DFT results

formula, space group, functional, remark, result
Nb₂Re₂S₇Te, Pm, MACE-MPA-0+D3(BJ) (machine-learned potential), -, unit cell volume (12 atoms) 226.3 Å³
zinc-blende SiGe, F-43m, revTPSS, -, unit cell volume (8 atoms) 172.3 Å³
W₂Mo₂NbCrC₆, Cm, MS-B86bl, -, unit cell volume (24 atoms) 246.1 Å³; volume per atom 10.25 Å³
NbWIr₂O₈, Pm, MACE-MPA-0 (machine-learned potential), doubtful: it relaxed to a cell whose proportions differ from the given one's by over 8%, unit cell volume (12 atoms) 141.0 Å³